First-principles data

[GGA-PBEsol] (010)-oriented cotunnite-type BaCl2 surface, 9.4 Å thick: surface electron affinity = 1.65 eV
[r2SCAN meta-GGA] (11-20)-oriented AlInPSb surface (R3m, no. 160), 4.3 Å thick: surface electron affinity = 3.59 eV
[GGA-PBE] (11-20)-oriented SiWN2 surface (P3m1, no. 156), 4.3 Å thick: surface electron affinity = 4.13 eV
[GGA-PBEsol] InAl4P3As2 (Imm2), (100) surface, 6.0 Å film: surface electron affinity = 5.11 eV
[r2SCAN meta-GGA] (11-20)-oriented ZnCdPF surface (P-6m2, no. 187), 8.1 Å thick: surface electron affinity = 3.81 eV
[GGA-PBE] (110)-oriented InSc3N4 surface (P4/mmm, no. 123), 11.3 Å thick: surface electron affinity = 3.05 eV
[DFT-LDA] ZrHfS4 (C2/m, no. 12), isolated sheet, number of layers: 1: surface electron affinity = 5.56 eV
[HSEsol] (010)-oriented Ag3Na2Cl5 surface (C2/m, no. 12), 7.9 Å thick: surface electron affinity = 2.87 eV
[GGA-PBE] CdZn4STe4 (Imm2), (100) surface, 8.7 Å film: surface electron affinity = 3.70 eV
[r2SCAN+D3(BJ)-ATM] (11-20)-oriented SnGe3 surface (R3m, no. 160), hydrogen-terminated film, 8.5 Å thick: surface electron affinity = 3.75 eV
[PBEsol0] (001)-oriented Al2ScInO6 surface (P2_1/c, no. 14), 7.7 Å thick: surface electron affinity = 3.95 eV
[revPBE] GaIn5Te2Se4, isolated sheet, +3% in-plane biaxial strain (remark: doubtful): electron affinity = 4.36 eV
[PBE+rVV10L] (10-10)-oriented wurtzite ZnO surface (P6_3mc, no. 186), 8.4 Å thick: surface electron affinity = 4.81 eV; vs expt.: surface electron affinity 4.6 eV (single crystal, (10-10) face, sputtered and annealed, extrapolated to time zero after annealing, ARUPS)
[HSE06@PBE] Bi2Se2Te, isolated sheet, bilayer, 180° twist, Se on top of Te: electron affinity = 4.52 eV
[r2SCAN meta-GGA] (100)-oriented In3PAs2 surface (I-4m2, no. 119), 8.5 Å thick: surface electron affinity = 3.96 eV
[GGA-PBE] (110)-oriented zinc-blende InSb surface, 7.0 Å thick: surface electron affinity = 4.26 eV; vs expt.: surface electron affinity 4.59 eV (single crystal, (110) face, photoelectric threshold minus gap)
[GGA-PBE] zinc-blende CuCl (F-43m), (110) surface, 3.8 Å film: surface electron affinity = 3.35 eV
[PBE+D3(BJ)] (11-20)-oriented BiSrSbO6 surface (P312, no. 149), 10.9 Å thick: surface electron affinity = 5.88 eV
[r2SCAN+rVV10] GeTe, (100) thin film, with a thickness of about 12 Å: electron affinity = 3.85 eV
[r2SCAN meta-GGA] (010)-oriented orthorhombic InAgS2 surface, 8.2 Å thick: surface electron affinity = 4.45 eV
[GGA-PBEsol] (010)-oriented TiO2-II surface, 8.4 Å thick: surface electron affinity = 4.52 eV; vs expt.: TiO2 (rutile, P42/mnm): surface electron affinity 3.9 eV (approximate)
[GGA-PBE] (001)-oriented Si surface (C2/m, no. 12), hydrogen-terminated film, 20.4 Å thick: surface electron affinity = 3.90 eV
[PW91] BiNaCl4, isolated sheet: electron affinity = 4.83 eV
[HSE06 hybrid DFT] BiScSe2Te, isolated sheet, bilayer, 0° twist, Te atop Sc (remark: doubtful): electron affinity = 6.05 eV
[PBE+D3(BJ)] GaInSSe, isolated sheet: electron affinity = 4.50 eV
[r2SCAN meta-GGA] (11-20)-oriented Hg2SeTe surface (P3m1, no. 156), 4.4 Å thick: surface electron affinity = 3.55 eV
[HSE06 hybrid DFT] In2TeSe (R3m, no. 160), isolated sheet, 3-layer-thick film (remark: doubtful): surface electron affinity = 4.09 eV
[r2SCAN+D3(BJ)-ATM] Zr2S2SeTe (Pm, no. 6), isolated sheet, 2-layer-thick film: surface electron affinity = 5.05 eV
[r2SCAN meta-GGA] GaAlNP (P3m1), (11-20) surface, 6.9 Å film: surface electron affinity = 3.48 eV
[HSE06@PBE] (001)-oriented InI surface (Cmcm, no. 63), 9.3 Å thick: surface electron affinity = 3.28 eV
[DFT-LDA] GaSe, isolated sheet: electron affinity = 4.19 eV
[GGA-PBEsol] (010)-oriented Cu2GeSe3 surface (Cc, no. 9), 17.6 Å thick: surface electron affinity = 4.75 eV